| compound | case | method | remark | result |
|---|---|---|---|---|
| trigonal K1.5Na0.5CrO4 | electron transport | r2SCAN+SOC | The electrons are so heavy that they may hop rather than move in bands, which the calculation assumes | peak thermoelectric power factor per relaxation time at 300 K 9.4 ×10¹⁰ W/(m K² s); peak thermoelectric power factor per relaxation time at 600 K 9.3 ×10¹⁰ W/(m K² s); peak thermoelectric power factor per relaxation time at 900 K 8.1 ×10¹⁰ W/(m K² s) |
| YPd3(110)/CaMg2N2(10-11) | - | r2SCAN+rVV10 | this method failed a lab check: work of separation | interface separation energy 1.61 J m⁻² |